Ni5Pt3Si4 in #121 | r²SCAN | volume of the unit cell: 322.4 Å³ | number of atoms in the cell: 24
MgSiN2 in P3m1 | WC | volume of the unit cell (Z = 1): 44.09 Å³
CdZn3Te2Se2 in #38 | LDA | volume of the unit cell: 414.8 Å³ | number of atoms in the cell: 16
ScZnAlO4 in R3m | PBE | volume of the unit cell (hexagonal axes, 21 atoms): 233.8 Å³
W2Mo8Ru4Co in #136 | PBE | volume of the unit cell: 450.0 Å³ | number of formula units Z: 2 | volume per atom: 15.00 Å³
ordered AlAs0.4Sb0.6 in #166 | PET-OMAD-S (machine-learned potential) | volume of the unit cell (hexagonal axes): 626.5 Å³ | number of atoms in the cell: 30
ZnFeSb in #129 | PBEsol | volume of the unit cell: 95.82 Å³ | number of atoms in the cell: 6
Cs2SbAs2 in #69 | r²SCAN | volume of the unit cell: 1746 Å³ | number of formula units Z: 8 | volume per atom: 43.65 Å³
CsTlAg2Br3Cl in P1 | PBEsol | volume of the unit cell: 267.3 Å³ | number of atoms in the cell: 8
Au3Ga2 in #62 | r²SCAN | volume of the unit cell (Z = 4): 360.8 Å³
Rh2In3 in #164 | rMS-RPBEl | volume of the unit cell: 96.29 Å³ | number of formula units Z: 1
Zr3Al in #221 | vdW-DF3-opt2 | volume of the unit cell: 82.28 Å³ | number of formula units Z: 1 | volume per atom: 20.57 Å³
Nb2W2CN3 in Pmm2 | r²SCAN | volume of the unit cell: 85.08 Å³ | number of atoms in the cell: 8 | volume per atom: 10.64 Å³
BaAg2SiS3Se in #35 | r²SCAN | volume of the unit cell (32 atoms): 764.0 Å³
Co5Ga in #65 | MACE-MPA-0 (machine-learned potential) | volume of the unit cell (12 atoms): 137.0 Å³
FeNbS2Se2 in P-6m2 | rVV10 | volume of the unit cell (6 atoms): 118.5 Å³